| crystal | space group | case | theory | result |
|---|---|---|---|---|
| Cu$_4$IBr$_3$ | P$\bar{4}$3m, cubic | - | r²SCAN+rVV10 | G 12 GPa; elastic modulus (E) 33 GPa |
| sodium europium tungsten oxide NaEuW$_2$O$_6$ | Imm2, orthorhombic | - | DFT (r2SCAN) | G 85 GPa; elastic modulus (E) 219 GPa |
| caesium hexafluorobismuthate | R$\bar{3}$, rhombohedral | - | DFT (r2SCAN) | G 7 GPa; elastic modulus (E) 18 GPa |
| ErAl3C3 | P63/mmc | - | DFT (r2SCAN) | G 150.8 GPa; elastic modulus (E) 350 GPa |
| yttrium rhodium carbide YRh$_3$C | Pm$\bar{3}$m, cubic | - | DFT (r2SCAN) | G 82 GPa; elastic modulus (E) 218 GPa |
| elpasolite Cs$_2$KCuF$_6$ | - | - | r²SCAN+rVV10 | G 22 GPa; elastic modulus (E) 58 GPa |
| neodymium chromium nitride Nd$_2$CrN$_3$ | Immm, orthorhombic | - | DFT (PBE) | G 101.4 GPa; elastic modulus (E) 250 GPa |
| Gd$_2$Ir$_6$Be$_{11}$ intermetallic | R$\bar{3}$m, rhombohedral | - | DFT (r2SCAN) | G 71 GPa; elastic modulus (E) 186 GPa |
| LuIr$_3$Be$_2$ intermetallic | P6/mmm, hexagonal | - | DFT (PBE) | G 77.4 GPa; elastic modulus (E) 204 GPa |
| HgSb2Se4 | C2/m | - | r²SCAN+rVV10 | G 11 GPa; elastic modulus (E) 30 GPa |
| GdPt$_3$ intermetallic | Pm$\bar{3}$m, cubic | - | DFT (PBE) | G 66 GPa; elastic modulus (E) 175 GPa |
| hafnium vanadium carbide HfVC | P4/nmm, tetragonal | - | DFT (r2SCAN) | G 139 GPa; elastic modulus (E) 337 GPa |
| monoclinic double perovskite Lu$_2$NiMnO$_6$ | - | - | r²SCAN+U | G 96 GPa; elastic modulus (E) 248 GPa |
| SrLaMg2 | Fm-3m | - | DFT (PBE) | G 17 GPa; elastic modulus (E) 41 GPa |
| molybdenum aluminum silicide MoAlSi | P3$_2$12, trigonal | non-spin-polarized | DFT (r2SCAN) | G 131 GPa; elastic modulus (E) 320 GPa |
| ThSnPo | P4/nmm | - | r²SCAN+rVV10 | G 41 GPa; elastic modulus (E) 103 GPa |
| Mn3Ni2PdAs3 | I-4m2 | - | DFT (r2SCAN) | G 36 GPa; elastic modulus (E) 98 GPa |
| Nb$_2$Co$_2$In intermetallic | P4/mbm, tetragonal | - | DFT (r2SCAN) | G 83 GPa |
| Li2CdSi | R-3m | - | DFT (r2SCAN) | G 38 GPa; elastic modulus (E) 91 GPa |
| CrB-type tantalum monoboride | - | - | DFT (PBE) | G 213.9 GPa; elastic modulus (E) 514 GPa |
| titanium tungsten silicide Ti$_4$WSi$_3$ | P$\bar{3}$1m, trigonal | - | DFT (r2SCAN) | G 102.6 GPa; elastic modulus (E) 257 GPa |
| cesium lead arsenide CsPbAs | P3m1, trigonal | - | r²SCAN+rVV10 | G 12 GPa; elastic modulus (E) 32 GPa |
| NaTaKr$_2$Cl$_6$ | Fm$\bar{3}$m, cubic | - | r²SCAN+rVV10 | G 6.3 GPa; elastic modulus (E) 16.6 GPa |
| NaHI2 | R-3m | - | DFT (PBE) | G 2.2 GPa; elastic modulus (E) 6 GPa |